Simulation summary

1. Co3Ni2Ir2 (C2/m): r2SCAN Js 1.28 T, spin polarization at the Fermi level -60 %
2. LaSbO (I4/mmm): r2SCAN partial DOS of La 5d states at EF per eV and La atom 0.078, partial DOS of La 4f states at EF per eV and La atom 0.056, partial DOS of Sb 5s states at EF per eV and Sb atom 0.035, partial DOS of Sb 5p states at EF per eV and Sb atom 0.41, partial DOS of O 2p states at EF per eV and O atom 0.016
3. LuCoC2 (Amm2): vdW-DF3-opt2 spin magnetic moment of Co 0.00 Bohr magnetons
4. La3Cr2N6 (I4/mmm): r2SCAN+SOC Cr orbital magnetic moment (spin quantization axis along c) -0.024 Bohr magnetons, orbital contribution to the Cr magnetic moment with spins oriented along the a axis -0.021 Bohr magnetons